Simulation summary

crystal & symmetry & system & theory & remark & static dielectric constant & measured \\
\hline
BaPb2F6 & Immm & - & DFT-PBEsol & - & 24.9 & - \\
MnV(PO4)2F2 & P-1 & - & r2SCAN+U and HSE06 & - & 17.0 & - \\
Ag2SiS3 & Cc & uniaxial [010] strain of -3% & DFT-PBEsol & doubtful & 10.2 & - \\
AlNb3(PO4)6 & R3 & - & DFT-r2SCAN & - & 10.5 & - \\
CaMgN12 & F222 & - & DFT-PBEsol & - & 13.8 & - \\
LiCd2GaTe4 & I-42m & at p = 1.5 GPa & DFT-r2SCAN & - & 9.7 & - \\
Ba2LaTaO6 & C2/m & - & DFT-PBEsol & - & 40.1 & Ba2LaTaO6 (phase not stated): static permittivity 37.1 (ceramic, microwave frequency) \\
SrAl2S4 & Cccm & - & DFT-r2SCAN & - & 8.0 & - \\
Be2MgCdSe4 & I-4 & - & DFT-PBEsol & - & 9.0 & - \\
LiGa(SeO3)2 & I-42d & - & DFT-r2SCAN & - & 7.2 & - \\
m-lanthanum orthoniobate & - & +2.4% equibiaxial strain in (001), other strain components zero & DFT-PBEsol & - & 26.5 & unstrained LaNbO4 (C2/c): static permittivity 19.3 (ceramic, microwave frequency) \\
wolframite-type scandium orthoniobate & - & - & DFT-PBEsol & - & 26.7 & - \\
Na5Pr4Si4O16F & I-4 & - & DFT-r2SCAN & - & 12.6 & - \\
KHTe & P2_1/m & - & DFT-PBEsol & - & 6.5 & - \\
ammonium trifluoroberyllate (NH4BeF3) & P2_1/c & - & r2SCAN and r2SCAN+rVV10 & has imaginary modes & 5.2 & - \\
CuHg2BS4 & I-4 & - & DFT-r2SCAN & - & 19.0 & - \\
Ca3Mn2O6 & I4/mmm & - & r2SCAN+U and HSE06 & - & 36.1 & - \\
Ag2MgGeO4 & I-4 & - & DFT-r2SCAN & - & 9.7 & - \\
CuInSiSe4 & I-4 & - & r2SCAN and r2SCAN+rVV10 & - & 10.1 & - \\
CaNi2O4 & P2/c & - & r2SCAN+U and HSE06 & - & 10.0 & - \\
Ca3BAsO3 & P6_3/mmc & - & DFT-PBEsol & - & 14.2 & - \\
Fe10O11 & P-1 & - & r2SCAN+U and HSE06 & - & 19.6 & - \\
KClF6 & R-3 & +0.75% uniaxial strain along [11-20] & DFT-PBEsol & - & 13.7 & - \\
BaSrZnS3 & Pnma & - & r2SCAN and r2SCAN+rVV10 & - & 11.4 & - \\